Computed values

According to DFT-r2SCAN, Sc4Cu3Au2 (C2/m) has a volume of the conventional unit cell (Z = 2) of 315.0 Å³ and a volume per atom of 17.50 Å³.
At the PET-OMAD-S (machine-learned potential) level, LiSrB3S6 (Cc) shows a cell volume V (Z = 4) of 897.6 Å³ and a volume per atom of 20.40 Å³.
According to PBE+U, CoLuGe2O7 (Cmme) has a conventional cell volume of 487.1 Å³ and a number of atoms in the cell of 44.
At the DFT-r2SCAN level, NbBeSi (Immm) shows a volume of the unit cell of 155.3 Å³, a number of formula units Z of 4 and a volume per atom of 12.94 Å³.
According to DFT-r2SCAN, LiBC2O4F2 (Cmcm) has a conventional cell volume of 451.6 Å³, a number of atoms in the cell of 40 and a volume per atom of 11.29 Å³.
At the r2SCAN+SOC level, AgAuCaBa (F-43m) shows a unit-cell volume of 457.5 Å³, a number of formula units Z of 4 and a volume per atom of 28.59 Å³.
According to DFT-HSE06, Ba2SeH2 (P-3m1) has a conventional cell volume of 136.2 Å³ and a number of formula units Z of 1.
At the MACE-MPA-0 (machine-learned potential) level, NaO2Cl (C2/c) shows a unit cell volume (Z = 4) of 254.8 Å³.
According to DFT-r2SCAN, YScB2O6 (R-3) has a unit cell volume (hexagonal axes, Z = 3) of 327.3 Å³ and a volume per atom of 10.91 Å³.
At the DFT-r2SCAN level, CdCaPH (R-3m) shows a cell volume V (hexagonal axes) of 454.3 Å³, a number of formula units Z of 6 and a volume per atom of 18.93 Å³.
At the SevenNet-l3i5 (machine-learned potential) level, Al8AsP7 (P3m1) shows a conventional cell volume of 338.2 Å³ and a number of formula units Z of 1.
At the r2SCAN+rVV10 level, Cu5O8Se2Cl2 (P-1) shows a unit cell volume of 233.9 Å³, a number of formula units Z of 1 and a volume per atom of 13.76 Å³.
At the DFT (LDA) level, ScNiNS (P4/mmm) shows a volume of the unit cell (Z = 1) of 48.64 Å³ and a volume per atom of 12.16 Å³.
According to r2SCANh, calcite-type FeCO3 has a cell volume (hexagonal axes, 30 atoms) of 289.2 Å³.
According to DFT-PBEsol, MnVO4 (Cmmm) has a unit cell volume (Z = 2) of 112.2 Å³ and a volume per atom of 9.352 Å³.
According to DFT (LDA), VGeBi (I4mm) has a conventional cell volume (6 atoms) of 109.3 Å³.